DFT results

1. Li4UO5 [I4/m], interstitial O, in the growth that favours it most: r2SCAN with HSE06 band edges formation energy with Fermi level at valence band top (charge +1) 1.60 eV, formation energy with Fermi level at valence band top (charge 0) 2.37 eV, formation energy with Fermi level at valence band top (charge -1) 5.60 eV, formation energy with Fermi level at valence band top (charge -2) 8.44 eV
2. RePr3O8 [P21/c]: r²SCAN (remark: 4f levels left out) energy above hull 0.0 meV/atom, density 7.46 g/cm³, formation energy with spin-orbit coupling -3.001 eV/atom
3. Zr4MoC5 [I4/m], (001) surface: r²SCAN surface energy 1.41 J/m2
4. Ni3Fe4Si [Immm]: r²SCAN (remark: metallic, and in good metals electrons carry most of the heat) bulk over shear modulus 2.67, longitudinal sound speed 5.99 km/s, transverse sound speed 2.99 km/s, mean sound speed 3.35 km/s, Debye temperature 444 K, minimum lattice thermal conductivity 1.3 W/(m K)